First-principles data

In2La2Sr (space group P4/mbm)
functional: r2SCAN
closest In–In contact distance: 3.04 Å
NN La–In separation: 3.43 Å
NN Sr–In separation: 3.54 Å